the monoclinic InGa3N4 (010) [wurtzite (11-20)]/cubic strontium titanate (100) interface was studied in r2SCAN+rVV10, where its ideal work of separation (W_sep) equals 2.48 J/m², its shortest nearest-neighbour distance across the interface equals 1.95 Å and its interface dipole equals 0.245 eV.
Within r2SCAN+rVV10, Ti(0001) on MgB-ended MgB2(10−14) (aluminium diboride structure) (remark: this method failed its lab check) is found to have a separation work of 3.77 J/m², an interfacial work of adhesion (bounded above by 2γ of the metal) of 3.77 J/m² and a contact angle of 55 deg.
Within r2SCAN+rVV10, the antifluorite diiridium phosphide (100)/D03 triiron silicide (100) interface, fit 2 is found to have an ideal work of separation (W_sep) of 6.68 J/m², a shortest nearest-neighbour distance across the interface of 2.52 Å and a work function difference (film minus the substrate) of 0.820 eV.
Within r2SCAN+rVV10, P-43m Cu3TaTe4(100) on Pm-3m BaSnO3(110), fit 3 is found to have an ideal work of separation (W_sep) of 0.663 J/m², a shortest nearest-neighbour distance across the interface of 1.89 Å and an interface dipole of -0.0950 eV.
Within r2SCAN+rVV10, Fm-3m Cu(111) on R-3m UO2F2(0001) (remark: this method failed a lab check: work of separation) is found to have an ideal work of separation (W_sep) of 0.482 J/m².
Within r2SCAN+rVV10, P3121 Te(10-10) on I4/mmm CaO2(001) is found to have an ideal work of separation (W_sep) of 0.272 J/m², a shortest nearest-neighbour distance across the interface of 2.95 Å and an interface dipole of 0.244 eV.
the cubic cobalt disilicide (110)/fcc copper (100) interface, fit 3 was studied in r2SCAN+rVV10, where its ideal work of separation (W_sep) equals 3.33 J/m², its shortest nearest-neighbour distance across the interface equals 2.28 Å and its work function difference (film minus the substrate) equals 0.524 eV.
Within r2SCAN+rVV10, the cubic copper(I) iodide (110)/tetragonal copper gallium diselenide (101) interface is found to have an ideal work of separation (W_sep) of 0.424 J/m², a shortest nearest-neighbour distance across the interface of 2.41 Å and an interface dipole of 0.239 eV.
Within r2SCAN+rVV10, the tetragonal dimolybdenum boride (211)/cubic SrMg (100) interface is found to have an ideal work of separation (W_sep) of 2.67 J/m², a shortest nearest-neighbour distance across the interface of 2.36 Å and a work function difference (film minus the substrate) of 1.32 eV.
the trigonal CaMg2Sb2 (0001)/ilmenite-type calcium stannate (0001) interface was studied in r2SCAN+rVV10, where its ideal work of separation (W_sep) equals 1.05 J/m², its shortest nearest-neighbour distance across the interface equals 2.01 Å and its interface dipole equals 3.50 eV.
Within r2SCAN+rVV10, the indium monoselenide (0001) [P-6m2]/cubic potassium hexachloropalladate(IV) (111) interface is found to have an ideal work of separation (W_sep) of 0.25 J/m², a shortest nearest-neighbour distance across the interface of 3.40 Å and an interface dipole of -0.19 eV.
Within r2SCAN+rVV10, a film of nickel monoaluminide (110) on aluminum fluoride (01−12) (remark: this method failed a lab check: a work of adhesion's change between two substrates) is found to have a separation work of 0.41 J/m², an interfacial work of adhesion (bounded above by 2γ of the metal) of 0.41 J/m² and a contact angle of 143 deg.